Q: What does DFT-PBEsol give for N$_{2}$TiY (P4/mmm, No. 123) (remark: doubtful: the cell and its end members may not have kept one structure)?
A: The excess enthalpy over a mechanical mixture of Fm-3m YN and Fm-3m TiN is 266.9 meV atom⁻¹.